Computed values

Q: What does HSE06+SOC give for electrons in the conduction band of NaLi₂BP₂O₈ (space group P1̄, #2)?
A: The peak thermoelectric power factor per relaxation time at 300 K is 3.2 ×10¹⁰ W/(m K² s), the peak thermoelectric power factor per relaxation time at 600 K is 8.8 ×10¹⁰ W/(m K² s) and the peak thermoelectric power factor per relaxation time at 900 K is 16 ×10¹⁰ W/(m K² s).

Q: What does rev-vdW-DF2 give for LaOsSi₃ (space group I4mm, #107) (biaxial ε∥ = -3%, (001) plane)?
A: The density of states within about 0.2 eV of the Fermi energy is 0.389 states/eV per atom, the energy relative to the unstrained structure is 22.83 meV per atom and the average of the two in-plane principal stresses (tension taken as positive) is -6.993 GPa.

Task: estimate the r²SCAN result for Sr₄GeN₄ (space group P2₁/c, #14).
Answer: pressure coefficient of the band gap dE_g/dP 34.4 meV/GPa, computed dE_g/d ln V -2.39 eV and bulk modulus of elasticity 69.5 GPa

Task: estimate the r²SCAN result for Mg₂Ga₇Al₂ (space group P1̄, #2).
Answer: volume 19.1 A^3/atom